DFT results

Within r2SCAN, ZnHgTe2 (P3m1) ((11-20) biaxial strain, ε = +3%) is found to have a softest optical mode frequency at q = 0 (negative if unstable) of 19.82 cm⁻¹.
Within PBEsol, PtB (Cmcm) (on the lattice of NiB) is found to have a softest optical mode frequency at q = 0 (negative if unstable) of 190.6 cm⁻¹.
Y2ScGaN4 (Cmmm) was studied in PBEsol, where its softest optical mode frequency at q = 0 (negative if unstable) equals -125.3 cm⁻¹.
Within r2SCAN, Be3ZnSeTe3 (Pm) (-2% biaxial strain in the (100) plane) is found to have a softest optical mode frequency at q = 0 (negative if unstable) of 56.87 cm⁻¹.